CoZnSn (space group Cmcm) / DFT-r2SCAN / shear modulus μ: 65.9 GPa / modulus of elasticity: 165 GPa / Poisson ratio: 0.25 / calculated density: 8.79 g cm⁻³ / bulk modulus B: 110 GPa / universal elastic anisotropy (AU): 0.50